Computed values

We ran PBEsol on intermetallic Cr5Al (No. 65) (remark: doubtful) and found that its density of states within about 0.2 eV of the Fermi energy is 0.582 states/eV per atom, its spin polarisation near the Fermi level is 17.54 %, its G_Hill is 115.7 GPa, its VRH Young's modulus is 285.0 GPa, its maximum spin magnetic moment on a single atom is 1.535 μ_B and its ν_VRH is 0.232.
When a (100) slab of magnesium antimonide Mg5Sb (No. 65) (film thickness 6.6 Å) is calculated with LDA, the density of states within about 0.2 eV of the Fermi energy is 0.428 states/eV per atom.
We ran r2SCAN+D3(BJ) on intermetallic AgSn(101) (No. 87) (film thickness 8.9 Å) and found that its density of states within about 0.2 eV of the Fermi energy is 0.365 states/eV per atom.
We ran LDA on intermetallic PtCu2 (No. 12) and found that its density of states within about 0.2 eV of the Fermi energy is 0.463 states/eV per atom.
We ran HSE06 on CoMn (Pm-3m) and found that its density of states within about 0.2 eV of the Fermi energy is 0.824 states/eV per atom, its spin polarisation near the Fermi level is -70.57 % and its maximum spin magnetic moment on a single atom is 4.018 μ_B.
When the (001) surface of VP4 (C2/m) (19.5 Å film) is calculated with r2SCAN+rVV10, the density of states within about 0.2 eV of the Fermi energy is 0.343 states/eV per atom.
We ran SG4 on VTa3C3Si (No. 160) (in the unit cell of ZrTa3C3Si) and found that its density of states within about 0.2 eV of the Fermi energy is 0.589 states/eV per atom.
When the (110) surface of La2Ni (C2/m) (10.5 Å film) is calculated with r²SCAN, the density of states within about 0.2 eV of the Fermi energy is 1.031 states/eV per atom.
We ran WC+SOC on delta′-NbN (P63/mmc) (+1.5% uniaxial strain along [1-100], other dimensions held) and found that its density of states within about 0.2 eV of the Fermi energy is 0.216 states/eV per atom and its mean magnitude of the group velocity on the Fermi surface is 4.434 10⁵ m/s.
We ran HISS on Ti3Ir2AuGa2Al (No. 38) and found that its density of states within about 0.2 eV of the Fermi energy is 0.230 states/eV per atom.
We ran HSE06 on intermetallic CrCu8 (No. 139) and found that its density of states within about 0.2 eV of the Fermi energy is 0.223 states/eV per atom, its spin polarisation near the Fermi level is -16.54 % and its maximum spin magnetic moment on a single atom is 3.820 μ_B.
When Nb3Au (Pm-3n) (+1.5% uniaxial strain along [001], other dimensions held) is calculated with r²SCAN, the density of states within about 0.2 eV of the Fermi energy is 1.448 states/eV per atom, the elastic strain energy is 3.779 meV per atom and the uniaxial stress (+ tensile, − compressive) is 4.954 GPa.
We ran rev-vdW-DF2 on the lanthanum zirconium nitride LaZrN2 (No. 166) (biaxially strained by +1.5% in the (0001) plane) and found that its density of states within about 0.2 eV of the Fermi energy is 0.272 states/eV per atom, its mean magnitude of the group velocity on the Fermi surface is 7.304 10⁵ m/s, its elastic strain energy is 6.023 meV per atom and its average in-plane normal stress (+ tensile, − compressive) is 4.482 GPa.
We ran HSE12s on intermetallic TaPt2 (No. 63) and found that its density of states within about 0.2 eV of the Fermi energy is 0.280 states/eV per atom.
We ran LAK on the lithium indium fluoride LiIn2F6 (No. 150) and found that its density of states within about 0.2 eV of the Fermi energy is 0.133 states/eV per atom.
We ran r²SCAN on intermetallic ZrTi2V6 (No. 12) (at p = 5 GPa) and found that its density of states within about 0.2 eV of the Fermi energy is 1.441 states/eV per atom.